compound & symmetry & method & remark & result & observed \\
\hline
SnPd$_2$S$_{12}$ & No. 1 & the RPA on formation and cohesion (on r2SCAN's orbitals) & from white Sn & E$_f$ (RPA) -0.17 eV per atom & - \\
1T-ZrS$_2$ & - & the RPA on formation and cohesion (on r2SCAN's orbitals) & from hcp Zr & E$_f$ (RPA) -1.73 eV per atom & formation enthalpy = -577.4 kJ/mol (hexagonal, 298 K) \\
Heusler GaHfNi$_2$ & - & the RPA on formation and cohesion (on r2SCAN's orbitals) & - & E$_f$ (RPA) -0.54 eV per atom; E$_{coh}$ (RPA) 4.94 eV per atom & - \\
scheelite-type VYO$_4$ & No. 88 & the RPA on formation and cohesion (on r2SCAN's orbitals) & - & E$_f$ (RPA) -3.15 eV per atom & - \\
La$_3$Te$_4$ & No. 220 & the RPA on formation and cohesion (on r2SCAN's orbitals) & - & E$_f$ (RPA) -1.71 eV per atom & - \\
fluorite-type CoSi2 & Fm-3m & the RPA on formation and cohesion (on r2SCAN's orbitals) & from ferromagnetic hcp Co & E$_f$ (RPA) -0.32 eV per atom & formation enthalpy = -102.9 kJ/mol \\
CoZn & P4/mmm & the RPA on formation and cohesion (on r2SCAN's orbitals) & from ferromagnetic hcp Co & E$_f$ (RPA) 0.036 eV per atom & - \\